| crystal | symmetry | functional | result |
|---|---|---|---|
| MnTa12Mo11O48 | Fmmm | r2SCAN+U | unit cell volume 3436 Å³; number of atoms in the cell 288 |
| orthorhombic Ba3Sr5Mg | Imm2 | r2SCAN | cell volume (18 atoms) 967.1 Å³; volume per atom 53.73 Å³ |
| orthorhombic RhBi3 | Cmcm | r2SCAN+rVV10 | volume of the conventional unit cell 413.8 Å³; number of atoms in the cell 16 |
| Hf6Mn16Si7 | Fm-3m | PBE | conventional cell volume (Z = 4) 1552 Å³ |
| monoclinic YCu5S4 | P2/m | r2SCAN+rVV10 | unit cell volume (Z = 1) 166.5 Å³ |
| triclinic C13H12MnN8 | P-1 | r2SCAN+rVV10 | unit-cell volume 678.6 Å³; number of atoms in the cell 68 |
| monoclinic Cs3Ga2As3 | P21/m | r2SCAN+rVV10 | conventional cell volume 509.4 Å³; number of atoms in the cell 16 |
| InGa3TeSe3 | P3m1 | MACE-MPA-0+D3(BJ) (machine-learned potential) | conventional cell volume 215.9 Å³; number of formula units Z 1; volume per atom 26.99 Å³ |
| triclinic Zn2Pt3O8 | P-1 | r2SCAN | unit cell volume 152.5 Å³; number of atoms in the cell 13 |
| tetragonal TiCo2Ge | I4/mmm | PET-OMat-S (machine-learned potential) | unit cell volume 99.53 Å³; number of formula units Z 2; volume per atom 12.44 Å³ |
| B2 YAu | Pm-3m | PBE | conventional cell volume (Z = 1) 46.79 Å³ |
| tetragonal Co3Ni2Si10 | I4/mmm | PBE | cell volume (30 atoms) 388.4 Å³ |
| Cu3Au-type VPt3 | - | CHGNet 0.3.0 (machine-learned potential) | unit cell volume (Z = 1) 59.98 Å³; volume per atom 15.00 Å³ |
| hexagonal Zr2HfN | P63/mmc | r2SCAN+D3(BJ)-ATM | cell volume (8 atoms) 141.7 Å³ |
| NiAs-type PtSn | - | MS-B86bl | conventional cell volume 80.39 Å³; number of formula units Z 2 |
| rhombohedral InCoS2 | R-3m | LDA | unit cell volume (hexagonal axes, 12 atoms) 214.0 Å³ |